First-principles data

With r2SCAN shifted to the HSE06 gap, we obtain for CsGd(CO3)2 (space group P-1) a long-wavelength refractive index of 1.66, an electronic contribution to the dielectric constant of 2.75, an optical constant n at 589 nm of 1.67, a birefringence in the long-wavelength limit of 0.057, a birefringence at a wavelength of 589 nm of 0.060 and an Abbe coefficient of 72.

With r2SCAN, we obtain for NbHf3C4 (space group Pmmm) a volume per atom of 12.1 Å3/atom.

With r2SCAN, we obtain for ordered Mg₀.₅Cd₀.₅O (space group No. 160) (remark: signs depend on the cell's orientation) a purely electronic Pockels coefficient r22 of 3.83 pm/V, a purely electronic Pockels coefficient r51 of 3.45 pm/V, a purely electronic Pockels coefficient r13 of 3.43 pm/V and a purely electronic Pockels coefficient r33 of 2.78 pm/V.

With AM05, we obtain for SrRu₂As₂ (space group No. 139) a DOS within ~0.2 eV of EF of 0.342 states/eV per atom.

Calculations on ZrBr4 (space group C2/c) with r2SCAN+rVV10 shifted to the HSE06 gap yield a long-wavelength refractive index of 2.07, an electronic contribution to the dielectric constant of 4.28, an optical constant n at 589 nm of 2.16, a birefringence in the long-wavelength limit of 0.103, a birefringence at a wavelength of 589 nm of 0.127 and an Abbe coefficient of 15.

Calculations on Ba2ScInS5 (space group Cmc21) (at 600 K) with r2SCAN+rVV10 yield a median speed of heat-carrying phonons along the highest-κ direction of 1.7 km s⁻¹ and a median heat-carrier lifetime in the most thermally conductive direction of 4.2 ps.

Calculations on Ba3LaYS6 (space group R-3c) with r2SCAN+rVV10 and r2SCAN yield an electron polaron coupling constant α of 3.19, a polaron binding energy for electrons of 109 meV and an average LO phonon energy of 33 meV.

Calculations on TcSi3 on amorphous ZrO2 with r2SCAN (remark: a learned potential made the glass) yield a metal work function after separation from the dielectric of 4.757 eV and a rigid work of separation of 1.779 J m⁻².

Calculations on Cu(IO₃)₂·2H₂O (space group No. 14) with r2SCAN+rVV10 yield a Weiss constant θ of -1.6 K.

Calculations on orthorhombic lanthanum titanium trioxide (space group No. 62) with r2SCAN yield a magnetization M of 0.00 μ_B/atom. Experimentally, LaTiO3 (phase not stated) has a saturation moment per atom of 0.0014 μB (polycrystal, 4.2 K, weak ferromagnet, approximate value).

Calculations on Au₃SnBi₃ (space group No. 148) with r2SCAN+rVV10 yield an unscreened free-electron (Drude) plasma energy of 3.90 eV, a smallest principal Drude plasma energy ħω_p of 3.81 eV, a position of the lowest plasmon resonance of 11.10 eV, a plasmonic figure of merit −ε′/ε″ at 633 nm of 0.46, an αs (opaque sample) of 31 % and a daylight transmittance of a 10 nm film of 16 %.

With HSE06, we obtain for In on Zn's site in ZnBr2 (space group I41/acd) a charge-state transition level (+1/0) referenced to the VBM of 2.91 eV, a charge-state transition level (+1/0) under the CBM of 1.60 eV, a charge-state transition level (0/-1) referenced to the VBM of 3.21 eV and a charge-state transition level (0/-1) under the CBM of 1.30 eV.